Calculated properties

1. Co<sub>2</sub>Fe<sub>6</sub>VO<sub>20</sub>P<sub>3</sub> (space group #1): r²SCAN+U largest atomic moment 3.91 μB, magnetisation 0.00 T, lead of parallel spins over the best other order -76 meV per magnetic atom
2. PtNiO<sub>3</sub> (space group #161): hybrid DFT (HSE06) largest atomic moment 1.68 μB, magnetisation 0.00 T, lead of parallel spins over the best other order -11 meV per magnetic atom
3. Ti3Cr3GaGe2 (space group Pnma): DFT (r2SCAN) largest atomic moment 2.66 μB, magnetisation 0.00 T, size of the spin polarisation at Fermi level 0.00 %, lead of parallel spins over the best other order -251 meV per magnetic atom
4. Al<sub>3</sub>Fe<sub>14</sub>Dy<sub>2</sub> (space group #166): DFT (r2SCAN) (remark: 4f moments left out) largest atomic moment 2.80 μB, magnetisation 1.48 T, size of the spin polarisation at Fermi level 58 %, lead of parallel spins over the best other order 38 meV per magnetic atom
5. Ir<sub>6</sub>Bi<sub>4</sub>O<sub>19</sub> (space group #197): DFT (r2SCAN) (remark: the magnetic order is undecided) largest atomic moment 0.48 μB, magnetisation 0.05 T, size of the spin polarisation at Fermi level 9 %, lead of parallel spins over the best other order -10 meV per magnetic atom
6. WCu<sub>3</sub>O<sub>6</sub> (space group #205): r²SCAN+U largest atomic moment 0.68 μB, magnetisation 0.00 T, lead of parallel spins over the best other order -15 meV per magnetic atom
7. Li<sub>4</sub>NiP<sub>2</sub>O<sub>8</sub> (space group #14): r²SCAN+U (remark: the magnetic order is undecided) largest atomic moment 1.69 μB, magnetisation 0.00 T, lead of parallel spins over the best other order 0.0 meV per magnetic atom
8. Ti2Mn3CoGa2 (space group Pn-3m): DFT (r2SCAN) largest atomic moment 3.04 μB, magnetisation 0.72 T, size of the spin polarisation at Fermi level 18 %, lead of parallel spins over the best other order -16 meV per magnetic atom